First-principles data

magnesium cadmium vanadium oxide (MgCdV$_2$O$_7$) (C2, monoclinic) by DFT-r2SCAN → cell volume (22 atoms) 287.1 Å³
yttrium nickel oxide (Y$_3$Ni$_2$O$_6$) (I4/mmm, tetragonal) by MACE-MPA-0 (machine-learned potential) → unit cell volume 274.8 Å³, number of atoms in the cell 22
tantalum tungsten oxide (Ta$_3$WO$_8$) (P2/m, monoclinic) by DFT-PBEsol → unit cell volume 138.3 Å³, number of formula units Z 1
VRh3 (P63/mmc) by DFT-r2SCAN → volume of the conventional unit cell (8 atoms) 107.3 Å³
Cd$_3$In$_3$P$_3$Se$_2$S (Cm, monoclinic) by DFT-r2SCAN → cell volume V 639.1 Å³, number of atoms in the cell 24
indium gallium antimonide (In$_3$Ga$_2$Sb$_5$) (I-4m2, tetragonal) by DFT-r2SCAN → unit-cell volume 652.3 Å³, number of atoms in the cell 20, volume per atom 32.61 Å³
TiVB4 (P6/mmm) by DFT-r2SCAN → unit-cell volume 48.72 Å³, number of atoms in the cell 6
Hg$_2$SSe (P3m1, trigonal) by PET-OMat-S (machine-learned potential) → unit-cell volume 115.7 Å³, number of atoms in the cell 4